[PET-OMAD-S (machine-learned potential)] C15 YNi₂: cell volume = 353.1 Å³, number of atoms in the cell = 24
[r2SCAN+SOC] CaCu4P2 [R-3m]: unit cell volume (hexagonal axes, 21 atoms) = 309.0 Å³
[PBE+U] Eu₁₀Ru₆Zn₃Al [R3]: unit-cell volume (hexagonal axes) = 1511 Å³, number of atoms in the cell = 60
[GFN1-xTB (tight binding)] WMoS2Se2 [P3m1]: unit cell volume (6 atoms) = 108.7 Å³
[HSE06+D3(BJ)] W₂CSe₂ [R-3m]: conventional cell volume (hexagonal axes) = 237.5 Å³, number of atoms in the cell = 15, volume per atom = 15.83 Å³
[HSE06] Au₂In₂SnBi [Cm]: volume of the conventional unit cell = 306.3 Å³, number of formula units Z = 2
[r2SCAN] LiPa₅S₈ [C2]: cell volume V = 568.7 Å³, number of atoms in the cell = 28, volume per atom = 20.31 Å³
[PBE] Fe₂OSeI₂ [P4mm]: cell volume (Z = 1) = 135.5 Å³
[RPBE] rutile SnO₂ [P4₂/mnm]: unit cell volume (Z = 2) = 79.64 Å³, volume per atom = 13.27 Å³
[PET-OMat-S (machine-learned potential)] Nb₂V₂Si₄As₃P [I4mm]: volume of the conventional unit cell = 364.7 Å³, number of formula units Z = 2
[SevenNet-0 (machine-learned potential)] HfGeZr₂O₈ [P-42m]: unit cell volume (12 atoms) = 133.3 Å³, volume per atom = 11.11 Å³
[r2SCAN+rVV10] AuRuF₇ [P-1]: cell volume V (Z = 2) = 247.7 Å³
[PBEsol] Sn₅GeN₈ [Pm]: cell volume V = 218.8 Å³, number of atoms in the cell = 14
[PET-OMAD-S (machine-learned potential)] HfTiO₄ [I-4m2]: unit cell volume (12 atoms) = 150.8 Å³
[r2SCAN+rVV10] Pb₃Ti₂SnO₁₂ [P-1]: volume of the conventional unit cell = 432.4 Å³, number of formula units Z = 2, volume per atom = 12.01 Å³
[PBE] K₂AgBi [Cmcm]: conventional cell volume = 593.4 Å³, number of formula units Z = 4, volume per atom = 37.08 Å³